Simulation summary

Within r2SCAN with HSE06 band edges, a terbium-on-zirconium substitution in orthorhombic Zr2WO4(PO4)2 (remark: further charges may be stable) is found to have a zero-phonon line (ZPL) for electron capture at q = 0 of 3.65 eV, a relaxation energy E_rel (electron capture, initial charge 0) of 1.48 eV, an average phonon energy for electron capture in charge state 0 of 81 meV, a classical CC-diagram barrier to nonradiative electron trapping by a defect of charge 0 of 0.80 eV, a free-to-bound emission peak (radiative electron capture, initial q = 0) of 2.18 eV and an emission linewidth at 300 K for electron capture by the 0 charge state of 0.85 eV.

Within r2SCAN+rVV10, monoclinic BaSb2S4 in No. 9 is found to have a Ba 5p orbital occupancy per atom of 6.0, a barium 5p band centre (filled states only, valence band top at zero) of -12.35 eV, a Sb 5s orbital occupancy per atom of 1.9, an antimony 5s band centre (filled states only, valence band top at zero) of -7.98 eV, a Sb 5p orbital occupancy per atom of 2.4 and a S 3p orbital occupancy per atom of 4.8.

orthorhombic BaGa2 in No. 74 was studied in r2SCAN (remark: metallic, and in good metals electrons carry most of the heat), where its K/G equals 1.32, its longitudinal sound velocity equals 3.59 km/s, its shear wave velocity equals 2.21 km/s, its average sound velocity equals 2.43 km/s, its θD equals 245 K and its minimum lattice thermal conductivity equals 0.51 W m-1 K-1.

Ca2CoSn8 in P4/mmm was studied in r2SCAN, where its Ca 3d partial density of states at the Fermi level per eV per Ca atom equals 0.19, its Co 3d partial density of states at the Fermi level per eV per Co atom equals 0.63, its Sn 5s partial density of states at the Fermi level per eV per Sn atom equals 0.056 and its Sn 5p partial density of states at the Fermi level per eV per Sn atom equals 0.24.

Within PBEsol, monoclinic SrSn2NiF8 in No. 10 (remark: without LO-TO splitting) is found to have a highest Γ-point phonon frequency of 416 cm⁻¹.

Within r2SCAN+rVV10 shifted to the HSE06 gap, monoclinic C5H5ClN2 in No. 14 is found to have a lowest photon energy with direct absorption coefficient α_dir ≥ 1 μm⁻¹ of 3.97 eV, a computed onset energy in excess of the band gap Eg of 0.03 eV, a lowest photon energy with direct absorption coefficient α_dir ≥ 10 μm⁻¹ of 4.03 eV, a direct absorption coefficient at 589 nm of 0.00 per μm and an ideal solar cell efficiency for a 0.5 μm thick absorber with direct absorption only of 0.0 %.

Within r2SCAN with HSE06 band edges, an oxygen vacancy defect in tetragonal AgBiCr2O8 in No. 82 (Wyckoff position 8g (0.12, 0.24, 0.42), in equilibrium with the host's decomposition products) (remark: further charges may be stable; By its imaginary polar vibration the perfect crystal would distort at 0 K, and these numbers are for the undistorted form) is found to have an energy of formation for net charge +2 with the electron chemical potential at the VBM of -2.33 eV and an energy of formation for net charge +1 with the electron chemical potential at the VBM of -0.70 eV.

Within PBEsol, orthorhombic PbCd3Se2Te2 in No. 38 is found to have an effective mass of electrons of 0.26 m_0.

Within r2SCAN+D4, a (0001)-oriented surface of 2H-TaS2 is found to have a surface energy γ of 0.14 J/m².

Within r2SCAN, orthorhombic Sr4Pt3Ga in No. 25 is found to have a reflectivity at 450 nm of 44 %, a reflectivity at 550 nm of 45 %, a reflectivity at 633 nm of 43 % and a reflectivity at 650 nm of 43 %.

Within r2SCAN+rVV10, orthorhombic C6H6 in No. 61 is found to have an elastic tensor component C11 of 12.5 GPa, an elastic tensor component C12 of 9.3 GPa, an elastic tensor component C13 of 6.7 GPa, an elastic tensor component C22 of 13.8 GPa, an elastic tensor component C23 of 6.3 GPa and an elastic tensor component C33 of 16.2 GPa.

Within r2SCAN+rVV10, La4ON2 in R-3m is found to have an unscreened Drude plasma energy of 2.92 eV, a lowest principal unscreened plasma frequency of 1.90 eV, an energy of the lowest-lying plasmon of 12.10 eV, a plasmonic FOM (−Re ε/Im ε) at 633 nm of 0.44, a solar absorptance of an opaque sample of 51 % and a light transmittance τv of a 10 nm layer of 71 %.